Computed values

Q: What does r2SCAN give for Mg2TaB4 (P6/mmm)?
A: The volume of the conventional unit cell (7 atoms) is 79.17 Å³.

Q: What does r²SCAN+rVV10 give for Cu3ScSe3 (R-3, No. 148)?
A: The unit cell volume (hexagonal axes) is 762.7 Å³ and the number of atoms in the cell is 42.

Q: What does RPBE give for cubic perovskite barium zirconium oxide?
A: The cell volume (5 atoms) is 77.38 Å³.

Task: estimate the EAM (force field) result for FeCo9Pt2 (P3m1, No. 156).
Answer: cell volume V 140.3 Å³ and number of atoms in the cell 12

Q: What does r2SCAN give for LuAl (Pm-3m, No. 221)?
A: The unit cell volume is 42.82 Å³ and the number of formula units Z is 1.

Q: What does r²SCAN+rVV10 give for 2H-vanadium(IV) selenide (P6_3/mmc, No. 194)?
A: The unit cell volume is 123.0 Å³, the number of formula units Z is 2 and the volume per atom is 20.50 Å³.

Task: estimate the PBE0 result for lithium borofluoride (LiBF4) (Cc, No. 9).
Answer: unit-cell volume (Z = 4) 333.8 Å³

Q: What does r2SCAN give for YSn3S6 (P2_1/m, No. 11)?
A: The cell volume V (20 atoms) is 486.2 Å³ and the volume per atom is 24.31 Å³.

Q: What does r2SCAN give for Cr2CoGa (P-3m1, No. 164)?
A: The unit-cell volume (Z = 18) is 908.6 Å³ and the volume per atom is 12.62 Å³.

Task: estimate the r2SCAN result for Ba4Zn3Ga5 (P-6m2).
Answer: unit cell volume (12 atoms) 344.0 Å³ and volume per atom 28.67 Å³

Q: What does r²SCAN+rVV10 give for In2AlCrTe6 (C2/c)?
A: The unit cell volume (Z = 4) is 1223 Å³ and the volume per atom is 30.57 Å³.

Task: estimate the r2SCAN result for Ag2CdGeSeTe3 (Ama2, No. 40).
Answer: unit cell volume (Z = 4) 984.4 Å³

Task: estimate the MACE-MPA-0 (machine-learned potential) result for ordered Ta0.2Nb0.8As (C2/m, No. 12).
Answer: volume of the unit cell 364.9 Å³, number of atoms in the cell 20 and volume per atom 18.24 Å³

Q: What does HSE06+D3 give for Tl8Si3Te3Se7 (P1, No. 1)?
A: The unit cell volume (Z = 1) is 621.2 Å³.

Task: estimate the MS1 result for La3BiAs2 (Immm, No. 71).
Answer: cell volume V 380.8 Å³, number of formula units Z 2 and volume per atom 31.73 Å³

Q: What does r²SCAN+D3(BJ) give for BiInSe3 (R3m, No. 160)?
A: The volume of the conventional unit cell (hexagonal axes) is 407.6 Å³, the number of atoms in the cell is 15 and the volume per atom is 27.17 Å³.

Task: estimate the PBE result for HfTiO4 (P-4m2).
Answer: cell volume V 64.55 Å³ and number of atoms in the cell 6

Q: What does RPBE give for defect chalcopyrite zinc indium telluride?
A: The cell volume is 523.6 Å³, the number of formula units Z is 2 and the volume per atom is 37.40 Å³.

Task: estimate the LDA result for zinc-blende VN (F-43m).
Answer: unit cell volume 82.51 Å³, number of atoms in the cell 8 and volume per atom 10.31 Å³

Q: What does r²SCAN+rVV10 give for LaHBr2 (P63/mmc)?
A: The volume of the unit cell is 202.8 Å³, the number of atoms in the cell is 8 and the volume per atom is 25.35 Å³.

Task: estimate the PBE result for Ga4SbP3 (P-43m, No. 215).
Answer: unit cell volume 183.5 Å³, number of formula units Z 1 and volume per atom 22.94 Å³

Q: What does r2SCAN give for La3GaGe3 (Imm2, No. 44)?
A: The cell volume is 357.7 Å³ and the number of atoms in the cell is 14.

Q: What does HSE06 give for InBr3 (C2/m)?
A: The unit cell volume (Z = 4) is 592.2 Å³ and the volume per atom is 37.01 Å³.

Q: What does PET-MAD-S 1.6 (machine-learned potential) give for trisodium orthovanadate (Na3VO4) (I-42m, No. 121)?
A: The cell volume is 235.2 Å³ and the number of formula units Z is 2.

Q: What does r2SCAN give for IrGe (P6_3/mmc, No. 194)?
A: The unit cell volume (4 atoms) is 64.80 Å³.

Task: estimate the r²SCAN+rVV10 result for NbCo3P2 (P2_1/m, No. 11).
Answer: unit cell volume 417.6 Å³ and number of formula units Z 6

Task: estimate the r²SCAN+rVV10 result for LiEuH3 (Pm-3m).
Answer: unit cell volume 50.70 Å³ and number of formula units Z 1

Task: estimate the r2SCAN result for Ca2TiS4 (Cmmm).
Answer: volume of the unit cell 335.4 Å³ and number of atoms in the cell 14

Q: What does MACE-MPA-0+D3(BJ) (machine-learned potential) give for ordered SiSe0.5S1.5 (P2_1, No. 4)?
A: The volume of the unit cell (12 atoms) is 291.1 Å³.

Q: What does r²SCAN+U give for BaTi6O12 (C2/m)?
A: The cell volume (76 atoms) is 918.8 Å³.

Task: estimate the r2SCAN result for LaBiTe (P4/nmm).
Answer: cell volume V 198.0 Å³, number of formula units Z 2 and volume per atom 33.00 Å³

Q: What does HSE06 give for SrPb2Se3 (Immm, No. 71)?
A: The cell volume V (12 atoms) is 359.2 Å³.